crystal & space group & method & computed E_gap [eV] \\
\hline
Zr2Ti2Se3S5 & Cm & HSE06+D3(BJ) & 0.45 \\